Compound & Space group & Functional & Result \\
\hline
Pt2CrO6 & Pmn21 & r2SCAN+U, harmonic & ratio of the lowest phonon gap's upper edge to its lower (1 if there is no gap) by r2SCAN+U 1.06; zero-point energy by r2SCAN+U 77.7 meV per atom; vibrational entropy at 298 K by r2SCAN+U 140.4 J/(mol K) \\
CaIrSi3 & I4mm & DFT (PBEsol) & lowest optical phonon at the zone centre (negative if imaginary) 139.8 cm⁻¹; mean linear thermal expansion coefficient at 300 K 9.265 10⁻⁶/K; mean Grüneisen parameter at 300 K 1.504; heat capacity at constant pressure at 300 K 114.10 J/(mol K); entropy at 298.15 K 138.15 J/(mol K) \\